First-principles data

cubic Ti₆InSn (Pm-3) was studied in N12, where its volume of the unit cell equals 139.2 Å³, its number of formula units Z equals 1 and its volume per atom equals 17.40 Å³.

Within PET-OMat-S (machine-learned potential), tetragonal LaPdSiN (P4/nmm) is found to have a unit-cell volume (8 atoms) of 135.2 Å³.

cubic antiperovskite Sr₃NSb was studied in r²SCAN, where its cell volume V (5 atoms) equals 140.2 Å³.

orthorhombic GeO₂ (C222₁) was studied in PBE, where its cell volume (Z = 8) equals 408.3 Å³.

Within r²SCAN, Ni21Be2B6 (Fm-3m) is found to have a unit-cell volume of 1086 Å³ and a number of formula units Z of 4.

Within HSEsol, double perovskite Sr₂NiUO₆ is found to have a volume of the unit cell of 262.8 Å³ and a number of atoms in the cell of 20.

Within r²SCAN, monoclinic HgSb₂S₂Cl₂ (C2/m) is found to have a cell volume of 400.5 Å³, a number of formula units Z of 2 and a volume per atom of 28.61 Å³.

Within PBEsol, trigonal Cd₃HgTe₄ (P3m1) is found to have a volume of the unit cell of 549.4 Å³ and a number of atoms in the cell of 16.

MnV2O6 (C2/m) was studied in r2SCAN+U, where its unit-cell volume (18 atoms) equals 234.9 Å³.

Within PBEsol, monoclinic TiTaVC₂ (C2) (remark: doubtful: it relaxed to a cell whose proportions differ from the given one's by over 8%) is found to have a conventional cell volume of 117.7 Å³, a number of atoms in the cell of 10 and a volume per atom of 11.77 Å³.

hexagonal HfZrMn₄ (P6₃mc) was studied in SevenNet-0 (machine-learned potential), where its cell volume equals 171.5 Å³ and its number of formula units Z equals 2.

ZrVMoGe2 (Pmc21) was studied in LDA, where its conventional cell volume (Z = 2) equals 155.0 Å³ and its volume per atom equals 15.50 Å³.

Within PET-OMAD-S (machine-learned potential), ZrNbC2 (P4/mmm) is found to have a cell volume of 47.16 Å³, a number of atoms in the cell of 4 and a volume per atom of 11.79 Å³.

Within PBEsol, tetragonal Cs₂N₃I (P4/mbm) is found to have a cell volume (Z = 2) of 349.5 Å³.

cubic CdTe (Im-3) was studied in r2SCAN+rVV10, where its cell volume V (Z = 12) equals 2297 Å³.

Within PET-OMAD-S (machine-learned potential), trigonal SiC (P3m1) is found to have a volume of the conventional unit cell (10 atoms) of 103.5 Å³.